| Compound | Space group | Case | Functional | Tensile surface stress averaged over directions [N/m] |
|---|---|---|---|---|
| TaSi2 | I4/mmm | (001) surface, ending in Si over Ta | r²SCAN | -3.5 |
| La₂N₂Se | C2/c | (31-1) facet, outermost layer N, subsurface La | r²SCAN | 1.3 |
| OsPuB₄ | Cmmm | (221) facet, outermost layer 2 B, subsurface B | r²SCAN | 2.8 |
| Nb4MoSb4 | I4/m | (310) surface, ending in Sb (out of NbSb) over Nb, Sb, Nb (out of NbSb) and Mo | r²SCAN | 0.8 |
| MgCuBiS₃ | P2₁/m | (001) facet, outermost layer S, subsurface S and Mg | r²SCAN | 0.9 |
| rutile-type CoF₂ | - | (101) facet, outermost layer F, subsurface Co | r²SCAN+U | 1.1 |
| AgIrTi₄ | P4/mmm | (100) facet, outermost layer half a plane of Ti₂Ag, subsurface Ti₂Ir | r²SCAN | 2.7 |
| SrSi6 | Cmcm | (100) surface, ending in SrSi6 over SrSi6 | r²SCAN | -1.5 |
| Y9Al3O2 | P-3m1 | (10-10) surface, ending in half a plane of Y over YAlO, 2 Y and YAl | r²SCAN | 0.5 |
| zinc-blende GaAs | - | (110) facet, outermost layer GaAs, subsurface GaAs | r²SCAN | 0.6 |
| Sc4GeS3 | I4/mmm | (101) surface, ending in half a plane of ScS over ScS and ScGe | r²SCAN | 1.0 |
| YNi2B2C | I4/mmm | (101) surface, ending in half a plane of Y over Ni | r²SCAN | 1.0 |
| Zn₂CuLa | Cmcm | (021) facet, outermost layer La, subsurface Zn | r²SCAN | 2.0 |
| Sn₂Ti₆O | P-3m1 | (0001) facet, outermost layer half a plane of O, subsurface Sn | r²SCAN | 0.6 |
| GaCa₃Na₃P₄ | P6₃mc | (11-20) facet, outermost layer Na (out of NaCaP), subsurface CaP (out of NaCaP) and NaCaGaP₂ | r²SCAN | 0.0 |
| IrIn3 | Pnma | (011) surface, ending in In over In and Ir | r²SCAN | 1.1 |
| Sr2Ir | Fm-3m | (110) surface, ending in Sr2Ir over Sr2Ir | r²SCAN | 0.7 |
| beta-Sr₂GeN₂ | - | (100) facet, outermost layer Sr₂GeN₂, subsurface Sr₂GeN₂ | r²SCAN | 1.1 |
| orthorhombic VCuLiO₄ | - | (001) facet, outermost layer half a plane of Li, subsurface 2 O | r²SCAN | 0.0 |
| SbF₅ | C2/c | (510) facet, outermost layer F (out of 5 F), subsurface 2 F (out of 5 F), 3 F (out of 5 F), 2 Sb, 4 F (out of 5 F) and 5 F | r²SCAN+rVV10 | 0.0 |
| MoLa₃N₅ | I4/mcm | (101) facet, outermost layer half a plane of N, subsurface La | r²SCAN | 0.2 |
| B2 MgLa | - | (111) facet, outermost layer half a plane of Mg, subsurface La | r²SCAN | 0.7 |
| CuBaSeF | P4/nmm | (100) facet, outermost layer CuBaSeF, subsurface CuBaSeF | r²SCAN | 0.0 |
| Cd4Te2SeS | I-42m | (102) surface, ending in Cd4Te2SeS over Cd4Te2SeS | r²SCAN+rVV10 | 0.3 |
| Al₂Cu₄Ca₃ | C2/m | (001) facet, outermost layer Ca, subsurface Cu | r²SCAN | 1.0 |
| monoclinic Cu₂GeS₃ | Cc | (010) facet, outermost layer half a plane of Cu₂S₂, subsurface CuGeS₂ | r²SCAN | -0.3 |
| AuCuSc₂ | Fm-3m | (111) facet, outermost layer half a plane of Cu, subsurface Sc | r²SCAN | 1.9 |
| orthorhombic VCaO₃ | - | (100) facet, outermost layer 2 O, subsurface Ca | r²SCAN | -1.5 |
| Au₂BaGeSe₄ | I222 | (001) facet, outermost layer AuSe₂, subsurface BaGe | r²SCAN+rVV10 | 1.0 |
| Cd3BeS4 | I-42m | (001) surface, ending in half a plane of Cd over 2 S | r²SCAN | -0.1 |
| Al₄Tb | Imma | (001) facet, outermost layer 2 Al, subsurface TbAl | r²SCAN | 1.9 |
| Heusler AlHfNi₂ | - | (100) facet, outermost layer half a plane of Ni, subsurface HfAl | r²SCAN | 2.3 |